Calculated properties

Li10MnVO7 (P3m1)
functional: r2SCAN+U
formation energy: -2.03 eV/atom

Ag(001) on MgSiN2(100) (β-NaFeO2 structure)
functional: r2SCAN+rVV10
remark: this method failed its lab check
work of separation: 1.34 J/m²
work of adhesion (at most twice the metal's surface energy): 1.34 J/m²
contact angle: 88 degrees